Compound, Symmetry, Functional, Result
rhombohedral PbSiAs2, R3m, rev-vdW-DF2, "volume of the conventional unit cell (hexagonal axes, 12 atoms) 349.5 Å³"
CoRu3Si8, Pm-3m, GGA-PBE, volume of the unit cell 175.5 Å³; number of formula units Z 1; volume per atom 14.62 Å³
triclinic LaY3Hf2Ta2N10, P1, r2SCAN meta-GGA, unit cell volume (Z = 1) 265.7 Å³
Pb3CdTe4, Pmmm, HSE06 hybrid DFT, unit-cell volume (Z = 1) 263.5 Å³; volume per atom 32.94 Å³
Si2CGe, Pmm2, GGA-PBE, unit cell volume (4 atoms) 63.21 Å³
BeB2O4, Cmc21, r2SCAN meta-GGA, cell volume (28 atoms) 192.6 Å³
orthorhombic Pb3Ga8, Immm, GGA-PBEsol, cell volume (Z = 2) 481.9 Å³; volume per atom 21.91 Å³
orthorhombic TaW2Nb, Immm, HSE06 hybrid DFT, cell volume (8 atoms) 133.3 Å³; volume per atom 16.67 Å³
NaAlSe2, I4/mcm, r2SCAN meta-GGA, unit cell volume (Z = 4) 368.2 Å³
trigonal CsKFe4O7, P312, r2SCAN meta-GGA, unit cell volume 166.9 Å³; number of formula units Z 1; volume per atom 12.84 Å³
orthorhombic RhPdAs, Pnma, r2SCAN meta-GGA, unit cell volume (Z = 4) 180.5 Å³
monoclinic CsUNbO6, P2_1/c, r2SCAN meta-GGA, unit-cell volume (Z = 4) 685.1 Å³
cyclohexaselenium (Se), -, HSE06+D3, unit cell volume (hexagonal axes) 533.5 Å³; number of atoms in the cell 18
ferroelectric LiNbO3, -, GGA-PBE, "cell volume (hexagonal axes, 30 atoms) 326.1 Å³"
orthorhombic Mo2Fe, Fmmm, EAM (force field), conventional cell volume (Z = 4) 172.8 Å³; volume per atom 14.40 Å³
3R-WS2, -, rev-vdW-DF2, "volume of the conventional unit cell (hexagonal axes, Z = 3) 161.6 Å³; volume per atom 17.96 Å³"